Simulation summary

ScAlIn2O6 (R3) | MACE-MPA-0 (machine-learned potential) | cell volume (hexagonal axes, 30 atoms): 350.2 Å³
YAgSn2S4 (P2/m) | r2SCAN+rVV10+SOC | cell volume (8 atoms): 182.3 Å³
TaHfMo2P4 (Amm2, orthorhombic) | r2SCAN+SOC | cell volume: 249.2 Å³ | number of atoms in the cell: 16
tetragonal Ba2YTaO6 | r2SCAN0 | cell volume: 297.8 Å³ | number of atoms in the cell: 20
ScSb3Se4Te2 (Pm, monoclinic) | r2SCAN+D3(BJ) | cell volume: 282.7 Å³ | number of atoms in the cell: 10
Mg4Ag3 (I4/mmm, tetragonal) | PET-OMAD-S (machine-learned potential) | cell volume: 255.9 Å³ | number of atoms in the cell: 14
Cu2TiTe3 (Imm2, orthorhombic) | r2SCAN+rVV10 | cell volume (Z = 2): 314.2 Å³
ScCo3B2 (P6/mmm, hexagonal) | MACE-MPA-0 (machine-learned potential) | cell volume (6 atoms): 60.84 Å³ | volume per atom: 10.14 Å³
SrAl2S4 (C2/c, monoclinic) | r2SCAN | cell volume: 1425 Å³ | number of atoms in the cell: 56 | volume per atom: 25.44 Å³
RuNi2Pb (Fm-3m, cubic) | PET-OMat-S (machine-learned potential) | cell volume (16 atoms): 232.9 Å³
PdNi2 (P-3m1, trigonal) | EAM (force field) | cell volume: 37.44 Å³ | number of formula units Z: 1
In3P2Sb (Imm2) | r2SCAN | cell volume: 343.0 Å³ | number of formula units Z: 2
SrCa2Sb2 (P-3m1, trigonal) | LDA | cell volume: 169.0 Å³ | number of atoms in the cell: 5
Y2AlGe (P21/m, monoclinic) | r2SCAN | cell volume: 191.1 Å³ | number of formula units Z: 2 | volume per atom: 23.89 Å³
TiMoN2 (P-3m1, trigonal) | r2SCAN | cell volume (4 atoms): 39.34 Å³ | volume per atom: 9.835 Å³
Ag4S3 (I41/amd, tetragonal) | PBEsol | cell volume: 656.8 Å³ | number of formula units Z: 4